Computed values

With r2SCAN+SOC, we obtain for monoclinic BiYLi$_2$Te$_4$ (No. 10) an E$_g$ (r2SCAN+SOC) of 1.10 eV.
With r2SCAN+SOC, we obtain for FrAlF4·2H2O (C2/c) an E$_g$ (r2SCAN+SOC) of 6.92 eV.
Calculations on monoclinic C$_{34}$H$_{22}$S$_4$ (No. 12) with r2SCAN+SOC yield an E$_g$ (r2SCAN+SOC) of 1.01 eV.
With r2SCAN+SOC, we obtain for Tl4PbU3O12 (Im-3m) an E$_g$ (r2SCAN+SOC) of 1.50 eV.